* PbSnSe₂ (R3m, rhombohedral), two-dimensional structure, 1-layer: rVV10 cleaving energy 0.94 J m-2
* quaternary Heusler TiFeCoAl: r²SCAN r2SCAN phonon thermal conductivity in the a direction at 300 K from Boltzmann transport theory 71.99 W m-1 K-1, lattice contribution to the thermal conductivity along b at 300 K (Boltzmann transport, r2SCAN meta-GGA) 71.99 W m-1 K-1, c-axis phonon thermal conductivity κph at T = 300 K (Boltzmann transport equation, r²SCAN meta-GGA) 71.99 W m-1 K-1, phonon mean free path at 50% cumulative lattice thermal conductivity at 300 K (BTE, r2SCAN) 61.1 nm, isotopically pure average lattice thermal conductivity at 300 K (r2SCAN, BTE) 83.25 W m-1 K-1, r2SCAN BTE 4ph share of heat-carrying phonon scattering at T = 300 K 6.0 %
* MgRhZn₂ (I4/mmm, tetragonal): r²SCAN Re εr at 633 nm wavelength -5.2, imaginary part of the relative permittivity at 633 nm 13
* BaCHF₂ (P1̄, triclinic): r2SCAN+rVV10 density ρ 4.35 g/cm3, formation energy with respect to competing phases 38 meV atom⁻¹, E_coh per atom 5.37 eV per atom
* Ta₉C₅ (011̄2) surface (R3̄m, rhombohedral): GGA-PBEsol electron work function 3.78 eV
* InSbF6 (C2/m): r²SCAN (remark: doubtful) CBM effective mass 0.59 m_e
* BaGeS₂ (P2₁/c, monoclinic), electrons in the conduction band: HSE06 + SOC Seebeck coefficient S at T = 300 K and doping concentration 1e+18 cm⁻³ -525 uV/K, Seebeck coefficient S at T = 300 K and doping concentration 1e+19 cm⁻³ -329 uV/K, Seebeck coefficient S at T = 300 K and doping concentration 1e+20 cm⁻³ -155 uV/K, Seebeck coefficient S at T = 300 K and doping concentration 1e+21 cm⁻³ -69 uV/K
* In8Sn (I4/mmm), (101) surface: r²SCAN surface formation energy 0.35 J m-2